B₂KPt₂ (I4/mmm) | DFT-PBE | crystallographic density Dx: 7.66 g cm⁻³ | decomposition energy ΔEd (compound minus competing phases): 147 meV/atom | cohesive energy: 4.95 eV atom⁻¹ | density of states at the Fermi level: 0.39 per eV per atom
Al₉Mn₈Si₇ (P4mm) | DFT-r2SCAN | crystallographic density Dx: 5.04 g cm⁻³ | decomposition energy ΔEd (compound minus competing phases): 20 meV/atom | cohesive energy: 4.08 eV atom⁻¹ | density of states at the Fermi level: 0.08 per eV per atom
alpha-F₄Mn | DFT-r2SCAN | crystallographic density Dx: 3.62 g cm⁻³ | decomposition energy ΔEd (compound minus competing phases): -109 meV/atom | cohesive energy: 3.92 eV atom⁻¹
AgIO₃ (I4/m) | DFT-r2SCAN | crystallographic density Dx: 5.28 g cm⁻³ | cohesive energy: 2.76 eV atom⁻¹; vs measured: AgIO3 (orthorhombic, Pca21): density 5.89 g/cm³
CuHCl2F (Pnma) | DFT-PBEsol | crystallographic density Dx: 3.13 g cm⁻³ | density of states at the Fermi level: 0.24 per eV per atom
AgO (P42/mmc) | DFT-r2SCAN | crystallographic density Dx: 7.08 g cm⁻³ | cohesive energy: 3.01 eV atom⁻¹ | density of states at the Fermi level: 0.42 per eV per atom; vs measured: AgO (P21/c): density 7.44 g/cm³ (298 K)
AuTaZn (P6₃/mmc) | DFT-r2SCAN | crystallographic density Dx: 15.23 g cm⁻³ | decomposition energy ΔEd (compound minus competing phases): 137 meV/atom | cohesive energy: 4.34 eV atom⁻¹ | density of states at the Fermi level: 0.69 per eV per atom
CaHO₄Ta (Pc) | DFT-r2SCAN | crystallographic density Dx: 5.96 g cm⁻³ | decomposition energy ΔEd (compound minus competing phases): 7 meV/atom | cohesive energy: 6.22 eV atom⁻¹
ZrIrP (Imm2) | DFT-r2SCAN | crystallographic density Dx: 10.71 g cm⁻³ | decomposition energy ΔEd (compound minus competing phases): 10 meV/atom | cohesive energy: 6.65 eV atom⁻¹ | density of states at the Fermi level: 0.29 per eV per atom
LaPtSi (P-6m2) | DFT-r2SCAN | crystallographic density Dx: 8.93 g cm⁻³ | decomposition energy ΔEd (compound minus competing phases): 33 meV/atom | cohesive energy: 5.98 eV atom⁻¹ | density of states at the Fermi level: 0.65 per eV per atom
HfReC2 (P63/mmc) | DFT-PBE | crystallographic density Dx: 14.46 g cm⁻³ | decomposition energy ΔEd (compound minus competing phases): 303 meV/atom | cohesive energy: 7.65 eV atom⁻¹ | density of states at the Fermi level: 0.78 per eV per atom
rhombohedral ClOY | r2SCAN+rVV10 | crystallographic density Dx: 4.05 g cm⁻³ | decomposition energy ΔEd (compound minus competing phases): -106 meV/atom | cohesive energy: 6.34 eV atom⁻¹
AsISe (P2₁/c) | r2SCAN+rVV10 | crystallographic density Dx: 5.17 g cm⁻³ | decomposition energy ΔEd (compound minus competing phases): -21 meV/atom | cohesive energy: 2.59 eV atom⁻¹
CoCsFeO₄ (I-4) | r2SCAN+rVV10 | crystallographic density Dx: 3.75 g cm⁻³ | cohesive energy: 4.45 eV atom⁻¹
Bi₄O₁₂Si₃ (I-43m) | DFT-PBE | crystallographic density Dx: 7.03 g cm⁻³ | decomposition energy ΔEd (compound minus competing phases): 170 meV/atom | cohesive energy: 5.06 eV atom⁻¹; vs measured: Bi4O12Si3 (eulytite, I-43d): density 6.6 g/cm³ (298 K)
Mn2Ni3Ga3 (P63/mcm) | DFT-r2SCAN | crystallographic density Dx: 7.70 g cm⁻³ | decomposition energy ΔEd (compound minus competing phases): 133 meV/atom | cohesive energy: 3.87 eV atom⁻¹ | density of states at the Fermi level: 0.38 per eV per atom
BaO₆PbV₂ (I4mm) | r2SCAN+U | crystallographic density Dx: 6.58 g cm⁻³
LaO₆SbTi (P312) | DFT-r2SCAN | crystallographic density Dx: 5.48 g cm⁻³ | decomposition energy ΔEd (compound minus competing phases): 8 meV/atom | cohesive energy: 5.98 eV atom⁻¹
cubic perovskite CoO₃Sr | DFT-r2SCAN | crystallographic density Dx: 5.92 g cm⁻³ | cohesive energy: 4.95 eV atom⁻¹ | density of states at the Fermi level: 0.54 per eV per atom; vs measured: density 5.605 g/cm³ (perovskite, from unit-cell volume)
Ca₄Fe₃O₉ (Cm) | DFT-r2SCAN | crystallographic density Dx: 4.12 g cm⁻³ | decomposition energy ΔEd (compound minus competing phases): 44 meV/atom | cohesive energy: 5.43 eV atom⁻¹ | density of states at the Fermi level: 0.05 per eV per atom
Co₆IrRh (Fm-3m) | DFT-r2SCAN | crystallographic density Dx: 11.24 g cm⁻³ | cohesive energy: 5.11 eV atom⁻¹ | density of states at the Fermi level: 0.76 per eV per atom
Ca₃Li₂ (I4/mmm) | DFT-r2SCAN | crystallographic density Dx: 1.28 g cm⁻³ | cohesive energy: 1.80 eV atom⁻¹ | density of states at the Fermi level: 0.63 per eV per atom
C₂Cl₅N (P2₁/m) | r2SCAN+D4 | crystallographic density Dx: 1.95 g cm⁻³ | decomposition energy ΔEd (compound minus competing phases): 94 meV/atom
ZnGa2S4 (P21/m) | r2SCAN+rVV10 | crystallographic density Dx: 3.95 g cm⁻³ | decomposition energy ΔEd (compound minus competing phases): 64 meV/atom | cohesive energy: 3.69 eV atom⁻¹; vs measured: ZnGa2S4 (defect chalcopyrite, I-4): density 3.8 g/cm³ (structure uncertain)